First-principles data

Compound & Space group & System & Method & Result \\
\hline
Ca$_{3}$Ga$_{2}$P$_{4}$ & C2/c & chromium on the gallium site & DFT-HSE06 & transition level ε(0/+) measured from the VBM 0.04 eV; transition level ε(0/+) measured down from the CBM 1.64 eV; transition level ε(-/0) measured from the VBM 0.46 eV; transition level ε(-/0) measured down from the CBM 1.23 eV; transition level ε(2-/-) measured from the VBM 1.27 eV; transition level ε(2-/-) measured down from the CBM 0.42 eV \\
KRbS$_{4}$W & P2$_{1}$/m & - & r2SCAN+rVV10 & ⟨V$_{Bader}$⟩(Rb) 28.0 Å³; ⟨V$_{Bader}$⟩(K) 20.8 Å³; ⟨V$_{Bader}$⟩(W) 15.1 Å³; ⟨V$_{Bader}$⟩(S) 34.3 Å³ \\